Simulation summary

crystal	space group	functional	result
Ba3SrPBr5	Imm2	MACE-MPA-0+D3(BJ) (machine-learned potential)	volume of the unit cell (20 atoms) 734.4 Å³
monoclinic Mn1 V10	C2/m	r2SCAN	volume of the unit cell 290.0 Å³; number of formula units Z 2
Ba2IrPt3Sb4	P-4m2	r2SCAN	volume of the unit cell 241.2 Å³; number of formula units Z 1
monoclinic Au1 Sb1 Te1	C2/m	r²SCAN+rVV10	volume of the unit cell (Z = 4) 310.2 Å³
Cd2Hg3S4Se	Imm2	HSE06	volume of the unit cell 530.8 Å³; number of formula units Z 2
monoclinic Al1 Cu1 Ga1 Rb1 S4	C2/c	r2SCAN	volume of the unit cell (Z = 16) 2867 Å³
NaLiCa2Br6	R3	PET-OMat-S (machine-learned potential)	volume of the unit cell (hexagonal axes) 912.8 Å³; number of formula units Z 3
tetragonal Al1 In1 Sb2	P4̄m2	PET-OMat-S (machine-learned potential)	volume of the unit cell 132.8 Å³; number of formula units Z 1
Y3P2Bi	P-3m1	PET-OMat-S (machine-learned potential)	volume of the unit cell (Z = 2) 304.4 Å³
Fe5ZrO8	R3m	r2SCAN	volume of the unit cell (hexagonal axes, Z = 3) 465.4 Å³; volume per atom 11.08 Å³
tetragonal Mo6 Nb1 Ti1	P4/mmm	PBEsol	volume of the unit cell 124.0 Å³; number of formula units Z 1; volume per atom 15.50 Å³
hexagonal Al1 B1 P2	P6̄m2	PBE+D3(BJ)	volume of the unit cell (Z = 4) 232.2 Å³; volume per atom 14.51 Å³
CsCl-type USb	-	HSE06	volume of the unit cell (Z = 1) 53.02 Å³; volume per atom 26.51 Å³
tetragonal Be1 Se1	P4/nmm	rVV10	volume of the unit cell (4 atoms) 75.63 Å³
PbH4	C2/c	SCAN+rVV10	volume of the unit cell (20 atoms) 295.4 Å³
rhombohedral Li6 Si1	R3̄m	PBEsol	volume of the unit cell (hexagonal axes) 338.1 Å³; number of atoms in the cell 21